DFT results

Crystal; Space group; Functional; Volume of the conventional unit cell [Å³]; Number of atoms in the cell; Volume per atom [Å³]
Ba4TeSe3; Im-3m; HSE06; 526.9; 16; 32.93